Simulation summary

| crystal | symmetry | theory | remark | result |
|---|---|---|---|---|
| CuMgAuO2 | Pmm2 | r2SCAN | - | unit cell volume (80 atoms) 931.2 Å³ |
| MgN5Zr4 | I4/m | r2SCAN | - | unit cell volume (20 atoms) 235.0 Å³; volume per atom 11.75 Å³ |
| Ba2BO3Br | P321 | r2SCAN | - | unit cell volume 174.6 Å³; number of formula units Z 1 |
| InAl7N5As3 | Pm | HSEsol | - | unit cell volume 233.8 Å³; number of formula units Z 1; volume per atom 14.61 Å³ |
| CSn | P6_3/mmc | r2SCAN+rVV10 | - | unit cell volume (4 atoms) 82.53 Å³; volume per atom 20.63 Å³ |
| TlCuPdPtO4 | C2/m | HSE06+D3 | - | unit cell volume 421.4 Å³; number of atoms in the cell 32; volume per atom 13.17 Å³ |
| AuBiCa2 | Fm-3m | PET-OMAD-S (machine-learned potential) | - | unit cell volume (16 atoms) 418.3 Å³; volume per atom 26.14 Å³ |
| Cl6InMnV | P312 | LDA | doubtful: it relaxed to a cell whose proportions differ from the given one's by over 8% | unit cell volume 206.8 Å³; number of atoms in the cell 9 |
| Ag2Cs2S4Ti | P4_2/mcm | optB88-vdW | - | unit cell volume 498.2 Å³; number of atoms in the cell 18 |
| Al2Y | Fd-3m | MACE-MPA-0 (machine-learned potential) | - | unit cell volume (Z = 8) 488.9 Å³ |
| Br2PPbSc | P-6m2 | LDA | - | unit cell volume (5 atoms) 168.1 Å³ |
| STeW | R3m | PBEsol+D3(BJ)+SOC | - | unit cell volume (hexagonal axes, Z = 6) 351.0 Å³; volume per atom 19.50 Å³ |
| NiTe5Ti2 | R-3m | r2SCAN+rVV10 | - | unit cell volume (hexagonal axes, 96 atoms) 2467 Å³ |
| AsPd30Zn4 | C2/m | r2SCAN | - | unit cell volume (70 atoms) 1035 Å³ |
| AlGa2InO6 | Cm | MACE-MPA-0 (machine-learned potential) | - | unit cell volume 228.9 Å³; number of atoms in the cell 20 |
| Ni2O3 | C2/m | HSE06 | - | unit cell volume (Z = 4) 202.6 Å³; volume per atom 10.13 Å³ |